Simulation summary

crystal  space group  system  theory  remark  result  expt.
BaLa2MnO6  F-43m  -  r2SCAN+U  -  mass per unit volume 6.43 g/cm3; ΔE vs. competing phases 199 meV/atom  -
Fe5V(PO4)6  #146  -  r2SCAN+U  -  mass per unit volume 3.47 g/cm3; ΔE vs. competing phases 26 meV/atom  -
LaTi2Ir2  #139  -  r²SCAN  -  mass per unit volume 10.26 g/cm3; ΔE vs. competing phases -53 meV/atom; E_coh per atom 6.39 eV/atom; electronic density of states at the Fermi level N(E_F) 0.96 per eV per atom  -
AgCdAlTe3  #9  -  r²SCAN  -  mass per unit volume 5.41 g/cm3; ΔE vs. competing phases 19 meV/atom; E_coh per atom 2.85 eV/atom  -
HgGeMoBr6  #2  -  r2SCAN+rVV10  -  mass per unit volume 4.93 g/cm3; ΔE vs. competing phases 95 meV/atom; E_coh per atom 2.74 eV/atom  -
Zn2SnGeAs4  #7  (2,2) superlattice  HSE06  doubtful: a label or description may not fit the structure that was computed  mass per unit volume 5.355 g/cm3; average nearest-neighbor distance ⟨d_NN⟩ 2.469 Å; lattice constant a 7.063 Å; b-axis lattice constant 8.191 Å; unit-cell edge length c 7.055 Å; conventional unit cell angle β 109.1 °  -
CaLaMgTaO6  #4  -  r²SCAN  -  mass per unit volume 6.48 g/cm3; ΔE vs. competing phases -26 meV/atom; E_coh per atom 6.67 eV/atom  -
SrCaNi4  #216  -  r²SCAN  -  mass per unit volume 6.35 g/cm3; ΔE vs. competing phases 90 meV/atom; E_coh per atom 3.75 eV/atom; electronic density of states at the Fermi level N(E_F) 0.80 per eV per atom  -
Sr3Ga4  #71  -  r²SCAN  -  mass per unit volume 4.46 g/cm3; ΔE vs. competing phases 13 meV/atom; E_coh per atom 2.92 eV/atom; electronic density of states at the Fermi level N(E_F) 0.59 per eV per atom  -
LiLaMg2  #63  -  r²SCAN  -  mass per unit volume 3.08 g/cm3; ΔE vs. competing phases 68 meV/atom; E_coh per atom 2.28 eV/atom; electronic density of states at the Fermi level N(E_F) 0.63 per eV per atom  -
Nb6WBi  Pm-3  -  r²SCAN  -  mass per unit volume 10.67 g/cm3; E_coh per atom 6.11 eV/atom; electronic density of states at the Fermi level N(E_F) 0.744 per eV per atom  -
BiNbO4  #44  -  r²SCAN  -  mass per unit volume 6.19 g/cm3; ΔE vs. competing phases 114 meV/atom; E_coh per atom 5.54 eV/atom  BiNbO4 (phase not stated): density 7.297 g/cm³ (from XRD lattice parameters)